Q: What does r²SCAN give for CaRu₃O₁₂ (R3c) (remark: has imaginary modes; may be too low, without LO-TO splitting)?
A: The max. phonon frequency is 974 cm⁻¹.